Simulation summary

Task: estimate the r2SCAN result for Mo₃CrC₃ (Pmm2, orthorhombic).
Answer: cell volume 744.1 Å³ and number of atoms in the cell 70

Task: estimate the rev-vdW-DF2 result for GeSb₂STe₃ (R3m, rhombohedral).
Answer: cell volume (hexagonal axes) 609.1 Å³ and number of formula units Z 3

Task: estimate the PBE result for delta-NbN.
Answer: cell volume 87.33 Å³ and number of atoms in the cell 8

Task: estimate the SevenNet-l3i5 (machine-learned potential) result for ordered In₀.₅Ga₀.₅N (P4̄m2, tetragonal).
Answer: cell volume (4 atoms) 55.29 Å³

Q: What does HSE06 give for PbVO₃ (P4mm, tetragonal)?
A: The cell volume (Z = 1) is 70.45 Å³.

Task: estimate the r2SCAN result for Sr2Ag2O3 (Pmmn).
Answer: cell volume 1127 Å³, number of atoms in the cell 70 and volume per atom 16.10 Å³

Q: What does PBEsol give for NaLi₅ (P6̄2m, hexagonal)?
A: The cell volume is 136.7 Å³ and the number of atoms in the cell is 6.

Q: What does PBEsol give for Fe₃Co₄Sn (P4/mmm, tetragonal)?
A: The cell volume is 95.25 Å³, the number of formula units Z is 1 and the volume per atom is 11.91 Å³.

Task: estimate the PET-MAD-S 1.6 (machine-learned potential) result for Nb4AsP3 (Cm).
Answer: cell volume 262.0 Å³ and number of formula units Z 2

Task: estimate the HSE06 result for β-PbO₂ (P4₂/mnm, tetragonal).
Answer: cell volume 83.22 Å³ and number of formula units Z 2

Task: estimate the PBEsol result for Cd₄N (Pm3̄m, cubic).
Answer: cell volume (Z = 1) 95.89 Å³

Q: What does r2SCAN give for CaAgP (P6̄2m, hexagonal)?
A: The cell volume is 179.1 Å³ and the number of formula units Z is 3.

Task: estimate the r2SCAN+rVV10 result for Al₂AsSbO₈ (Cmmm, orthorhombic).
Answer: cell volume (Z = 2) 227.9 Å³

Q: What does r2SCAN give for Re4Al11 (P-1)?
A: The cell volume (Z = 1) is 225.9 Å³.

Q: What does r2SCANh give for Ca3Bi2Ge3O12 (Ia-3d)?
A: The cell volume is 2170 Å³ and the number of formula units Z is 8.

Task: estimate the r2SCAN result for MnPt2 (Cmcm).
Answer: cell volume (Z = 4) 179.6 Å³

Task: estimate the HSE06 result for Cs3SbTe3 (R3m).
Answer: cell volume (hexagonal axes) 1036 Å³ and number of atoms in the cell 21

Task: estimate the MACE-MPA-0+D3(BJ) (machine-learned potential) result for RbCdIrCl6 (P312).
Answer: cell volume 265.8 Å³ and number of atoms in the cell 9

Task: estimate the PBE result for Mg3ZnO4 (P4/mmm).
Answer: cell volume 77.97 Å³ and number of formula units Z 1

Task: estimate the PET-MAD-S 1.6 (machine-learned potential) result for ordered InSb₀.₁P₀.₃As₀.₆ (P1, triclinic).
Answer: cell volume 563.1 Å³, number of atoms in the cell 20 and volume per atom 28.16 Å³

Q: What does PBEsol give for Na₂FI (R3̄m, rhombohedral)?
A: The cell volume (hexagonal axes, Z = 3) is 264.0 Å³.

Task: estimate the PBE+D3(BJ) result for WNbS₂Te₂ (P6̄m2, hexagonal).
Answer: cell volume 124.6 Å³ and number of atoms in the cell 6

Q: What does r2SCAN give for CrOsO₄ (Pnc2, orthorhombic)?
A: The cell volume (12 atoms) is 122.5 Å³.

Q: What does PBEsol give for KHI₂ (I4/mcm, tetragonal)?
A: The cell volume (Z = 4) is 537.6 Å³ and the volume per atom is 33.60 Å³.

Q: What does PBEsol give for Ag₅PdAl₉ (R3, rhombohedral)?
A: The cell volume (hexagonal axes, Z = 3) is 769.9 Å³.

Task: estimate the PBEsol result for full-Heusler FeCo₂Ge.
Answer: cell volume 181.9 Å³ and number of formula units Z 4

Task: estimate the r2SCAN result for Mg₈RhAu₃ (C2/m, monoclinic).
Answer: cell volume (24 atoms) 433.2 Å³ and volume per atom 18.05 Å³

Q: What does PET-OMat-S (machine-learned potential) give for Ba₄SbTe₂I (F222, orthorhombic)?
A: The cell volume is 1442 Å³ and the number of atoms in the cell is 32.

Q: What does PBE+D3(BJ) give for CdHgS2 (P-4m2)?
A: The cell volume (4 atoms) is 102.9 Å³.

Q: What does PET-OMat-S (machine-learned potential) give for bcc Ta?
A: The cell volume is 36.50 Å³ and the number of atoms in the cell is 2.

Task: estimate the r2SCAN result for B₆As₃PSb₂ (P1, triclinic).
Answer: cell volume 176.1 Å³, number of atoms in the cell 12 and volume per atom 14.67 Å³

Task: estimate the HISS result for MgYSn₂ (I4/mmm, tetragonal).
Answer: cell volume 195.4 Å³ and number of formula units Z 2